First-principles data

scandium vanadate (ScVO4) (space group Cmcm), temperature: 300; self-consistent phonons (a learned potential corrected by r2SCAN, on DFT's structure as the potential relaxed it when warm); vibrational entropy at 300 K by SCPH in a potential corrected to r2SCAN: 105.0 J/(mol K); minimum T with no imaginary phonon modes (SCPH + r²SCAN-corrected MLIP): 0.0 K; σ^A (300 K, SCPH, r2SCAN-corrected MLIP, no zero-point motion): 0.18
Fe3ZrSi2 (space group P6/mmm), temperature: 300; self-consistent phonons (a learned potential corrected by r2SCAN, on DFT's structure as the potential relaxed it when warm); vibrational entropy at 300 K by SCPH in a potential corrected to r2SCAN: 147.0 J/(mol K); minimum T with no imaginary phonon modes (SCPH + r²SCAN-corrected MLIP): 0.0 K; σ^A (300 K, SCPH, r2SCAN-corrected MLIP, no zero-point motion): 0.12
AgCa2N (space group Cmcm), temperature: 300; self-consistent phonons (a learned potential corrected by r2SCAN, on DFT's structure as the potential relaxed it when warm); vibrational entropy at 300 K by SCPH in a potential corrected to r2SCAN: 126.4 J/(mol K); minimum T with no imaginary phonon modes (SCPH + r²SCAN-corrected MLIP): 50 K; σ^A (300 K, SCPH, r2SCAN-corrected MLIP, no zero-point motion): 0.26
Cd3Mg5Ag2I18 (space group P321), temperature: 300; self-consistent phonons (a learned potential corrected by r2SCAN+rVV10, on DFT's structure as the potential relaxed it when warm); vibrational entropy at 300 K by SCPH in a potential corrected to r2SCAN: 1344 J/(mol K); σ^A (300 K, SCPH, r2SCAN-corrected MLIP, no zero-point motion): 0.36